DFT results

ordered AgGaSe1.5S0.5 (C2, no. 5) by derived from AMSET without the carriers' screening of phonons (r2SCAN's bands fitted to HSE06's, with spin-orbit coupling), and from the phonons' Boltzmann equation (r2SCAN) => p-type zT_max at 600 K with κ_lat extrapolated from 300 K 0.845